ZnGa₂GeN₄ (space group I-42m, No. 121), (110) surface plane by DD-RSH-CAM, as a correction to r2SCAN → depth of the DD-RSH-CAM conduction band minimum below the vacuum level 3.50 eV, surface ionisation potential of the most stable crystal face calculated with DD-RSH-CAM 6.94 eV